Simulation summary

We ran GGA-PBE on cubic Li2MgI4 [Fd-3m] and found that its ΔEf is -1.12 eV per atom.
When rock-salt strontium monosulfide (external pressure of 4 GPa) is calculated with GGA-PBE, the Hill shear modulus is 37.11 GPa, the Young's modulus E in the Hill approximation is 93.57 GPa, the elastic modulus C11 is 149.0 GPa, the elastic modulus C12 is 23.28 GPa and the elastic modulus C44 is 25.70 GPa.
We ran GGA-PBEsol on RbN3 [P4/mmm] (at 4 GPa) and found that its average volume per atom is 16.6 Å^3/atom.
When hexagonal AuPd2Sn [P-6m2] is calculated with GGA-PBEsol (remark: doubtful: it relaxed to a cell whose proportions differ from the given one's by over 8%), the average volume per atom is 17.3 Å^3/atom.